Simulation summary

Sr₂ScAlO₅ [Ima2] was studied in r2SCAN meta-GGA, where its shortest Al–O distance equals 1.74 Å, its shortest Sc–O distance equals 2.05 Å and its shortest Sr–O distance equals 2.49 Å.
Within r2SCAN+rVV10, Ba₂GaSnS₅ [Cmc2₁] is found to have a principal EFG component Vzz at the Ga site of -4.92 ×10²¹ V/m², an EFG asymmetry (Ga) of 0.48, a magnitude of CQ(Ga) of 20.3 MHz, a Ga NQR frequency ν_NQR (highest line) of 10.5 MHz, a principal EFG component Vzz at the Sn site of -6.98 ×10²¹ V/m² and an EFG asymmetry (Sn) of 0.43.
Within r2SCAN+D3(BJ), a nanosheet of CuSO₄ [P2₁/m] (1 layer) (remark: not the ground state) is found to have a cleavage energy Ecl of 0.27 J m⁻².
Within PBEsol + spin-orbit coupling, HfNi2Si2 [I4/mmm] is found to have a plasma frequency of 5.4 eV, a Fermi-surface rms of the electron group velocity of 0.55 ×10⁶ m/s, a D(EF) including both spins of 0.49 per eV per atom, a λ of 0.29, a transport electron-phonon coupling constant of 0.32 and a λtr-weighted median phonon energy of 16 meV.